Calculations on hafnium vanadium iodide (HfVI6) [P-31m] with rVV10 (remark: not the ground state; without LO-TO splitting) yield a top optical phonon of 199 cm⁻¹.

Calculations on Li4HF3 [Pm-3m] with LDA (remark: without LO-TO splitting) yield a top optical phonon of 975 cm⁻¹.

Calculations on ordered GaTe0.5S0.5 [P-3m1] with LDA (remark: without LO-TO splitting) yield a top optical phonon of 318 cm⁻¹.

Calculations on the Sc-Cu-In compound Sc2CuIn [P4/mmm] with PBEsol (remark: without LO-TO splitting) yield a top optical phonon of 233 cm⁻¹.